Simulation summary

Ba3U2O7 (C2) / HSE / computed bandgap 1.65 eV
Ca2MgPt4Si3 (P-4m2) / r²SCAN / DOS at the Fermi level (SOC included) 0.48 per eV per atom / E_coh with spin-orbit coupling 5.02 eV atom⁻¹
Eu2Pt2O7 (Fd-3m, no. 227) / r²SCAN / heat of formation -1.91 eV atom⁻¹
KSrY(BO3)2 (P21/m) / r²SCAN / m*h,b 1.2 m_e / effective mass of holes in the [101] direction 1.4 m_e / hole effective mass at 14° from [10−1] 6.3 m_e
C8H4N4O2Pb (C2221, no. 20) / r2SCAN+rVV10 / E_hull 242 meV/atom / cohesive energy 5.36 eV atom⁻¹ / ρ 3.00 g cm⁻³ / ΔEf with SOC -0.135 eV atom⁻¹
MgZn2Ti3O8 (C2/m, no. 12) / r2SCAN+U / E_hull 32 meV/atom / ρ 4.66 g cm⁻³
half-Heusler ZrIrSb / r²SCAN / ∂Eg/∂p 5.8 meV/GPa / computed V(dE_g/dV) -0.95 eV / computed change in the smallest direct energy gap per unit volumetric strain -9.66 eV / modulus of hydrostatic compression 162 GPa
Cu3GaAl8O15 (Cm, no. 8) / r²SCAN / ρ 4.53 g cm⁻³ / cohesive energy 5.87 eV atom⁻¹